| formula | space group | case | method | remark | result | expt. |
|---|---|---|---|---|---|---|
| SiGe | P-6m2, hexagonal | -3.6% biaxial strain in the (10-10) plane, other dimensions held | PBEsol | - | ΔE vs. the undeformed cell 38.44 meV/atom; average of the two in-plane principal stresses (tension taken as positive) -8.648 GPa | - |
| Ir2BaAs2 | I4/mmm, tetragonal | - | r2SCAN | - | modulus of rigidity 47 GPa; modulus of elasticity 120 GPa | - |
| ZnBeTe2 | P-4m2, tetragonal | - | PBE | - | V/N 25.9 Å^3/atom | - |
| Sn2ZrS6 | - | isolated sheet | PBE0@PBE | - | calculated width of the largest electronic gap close to EF 2.697 eV; calculated highest occupied to lowest unoccupied eigenvalue gap 2.697 eV | - |
| C15 Al2Sc | Fd-3m, cubic | - | PBEsol | without LO-TO splitting | highest phonon wavenumber at q = 0 (without LO–TO splitting) 475 cm⁻¹ | - |
| Ti3ScO6 | R3, rhombohedral | - | r2SCAN | - | E_form -3.29 eV/atom | - |
| hexagonal WC | - | +2.4% uniaxial strain along [0001] | r2SCAN | - | phonon-limited basal-plane resistivity at 300 K 16.20 uOhm cm; e-ph resistivity at 300 K (I ∥ c) 9.745 uOhm cm; e-ph coupling constant 0.131; electron mean free path (EMFP) at 300 K 27.49 nm | unstrained WC (P-6m2): resistivity = 19 μΩ cm |
| PdErSi | Pnma, orthorhombic | - | PBE | 4f moments left out | net magnetic moment μ 0.00 μ_B/atom | - |
| Al2CuPt | P2/m, monoclinic | - | PET-OMAD-S (machine-learned potential) | without LO-TO splitting | highest phonon wavenumber at q = 0 (without LO–TO splitting) 358 cm⁻¹ | - |
| IrTeBr | P63mc, hexagonal | - | HSE06 | - | calculated bandgap energy 2.01 eV | - |
| WTiN | P3m1, trigonal | - | LDA | doubtful: it includes the strain energy of another functional's geometry | E_form -1.21 eV/atom | - |
| CsCl-type HgTe | - | - | r2SCAN+rVV10, for the best-conducting or the mean polarisation | - | lowest plasmon energy (best-conducting or mean polarization) 11.35 eV | - |